Simulation summary

Calculations on NiCo9 [R-3m, No. 166] with r²SCAN yield a total magnetic moment per formula unit of 17.21 μB.